Calculated properties

- Nb$_{2}$Co$_{3}$Ga$_{2}$ (space group #160): DFT-r2SCAN magnetic moment 0.92 μB/formula unit
- MgFeO$_{2}$ (space group #166): optB86b-vdW (remark: another spin order may be lower) total magnetization 4.0 μB per formula unit
- CoNbO$_{4}$ (space group #12): DFT-r2SCAN net magnetic moment 0.00 μB/formula unit
- CuCd$_{2}$AlSe$_{4}$ (space group #121): r2SCANh net magnetisation per formula unit 0.00 μ_B
- Fe$_{3}$PdC (space group #221): DFT-r2SCAN total spin moment per formula unit 8.8 μB
- La6PdAg2 (space group Amm2): DFT-r2SCAN total magnetic moment per formula unit 1.47 μB
- HgBe15Se8S8 (space group Fmm2): r2SCANh magnetic moment 0.00 μB per formula unit
- ScCoAs (space group #189): DFT-r2SCAN total spin moment per formula unit 0.00 μB
- KFe$_{2}$IO$_{6}$ (space group #146): DFT-HSE06 magnetic moment 0.00 μB per formula unit
- Mg$_{5}$Te$_{4}$S (space group #119): r2SCAN+rVV10 total magnetic moment per formula unit 0.00 μB
- Al$_{4}$As$_{2}$S$_{3}$ (space group #1): r2SCAN+rVV10 magnetic moment per formula unit 0.00 μB
- Pd$_{7}$Cu (space group #225): DFT-r2SCAN (remark: the magnetic order is undecided) magnetic moment 1.78 μB per formula unit